First-principles data

Hf2 N6 Sc1 Zr3 in C2/m was studied in r2SCAN, where its Sc-site Vzz equals -0.42 ×10²¹ V/m², its asymmetry parameter of the electric field gradient at Sc equals 0.52, its unsigned quadrupole coupling constant (QCC) of Sc equals 2.22 MHz, its position of the highest-frequency peak in the scandium NQR spectrum equals 0.462 MHz, its Hf-site Vzz equals 2.26 ×10²¹ V/m² and its asymmetry parameter of the electric field gradient at Hf equals 0.37.
Within r2SCAN+rVV10, Br1 Np1 O2 in P21/m is found to have a Br-site Vzz of -14.8 ×10²¹ V/m², an asymmetry parameter of the electric field gradient at Br of 0.02, an unsigned quadrupole coupling constant (QCC) of Br of 110 MHz and a position of the highest-frequency peak in the bromine NQR spectrum of 55.1 MHz.
Ga1 P2 S3 Sc6 in C2/m was studied in r2SCAN, where its Ga-site Vzz equals 6.80 ×10²¹ V/m², its asymmetry parameter of the electric field gradient at Ga equals 0.55, its unsigned quadrupole coupling constant (QCC) of Ga equals 28.1 MHz, its position of the highest-frequency peak in the gallium NQR spectrum equals 14.7 MHz, its P-site Vzz equals -0.29 ×10²¹ V/m² and its asymmetry parameter of the electric field gradient at P equals 0.86.
Cr1 F6 In3 in R-3 was studied in r2SCAN+U, where its In-site Vzz equals 7.67 ×10²¹ V/m², its asymmetry parameter of the electric field gradient at In equals 0.84, its unsigned quadrupole coupling constant (QCC) of In equals 143 MHz and its position of the highest-frequency peak in the indium NQR spectrum equals 22.4 MHz.